Calculated properties

PBEsol+DMFT predicts that Mn2FeCoN4 (I-4) has a Sommerfeld coefficient of 31.688 mJ/(mol K²).
r2SCAN gives Mo2IrB2 (Immm) an E_hull of 49 meV/atom, an E_coh of 6.58 eV atom⁻¹, a density of states at the Fermi level of 0.45 per eV per atom, an unrenormalised electronic heat capacity coefficient of 5.25 mJ/(mol K²), a volumetric mass density of 11.95 g/cc and a heat of formation with spin-orbit effects included of -0.419 eV atom⁻¹.
r2SCAN+rVV10 predicts that monoclinic Cs2In3Br8 (C2/m) has an E_hull of 75 meV/atom, an E_coh of 2.89 eV atom⁻¹, a density of states at the Fermi level of 0.17 per eV per atom, an unrenormalised electronic heat capacity coefficient of 5.3 mJ/(mol K²) and a volumetric mass density of 4.51 g/cc.
PBEsol+DMFT gives cubic HfFeIrIn (F-43m) (biaxial ε_∥ = -1.2%, (110) plane) a Sommerfeld coefficient of 2.508 mJ/(mol K²).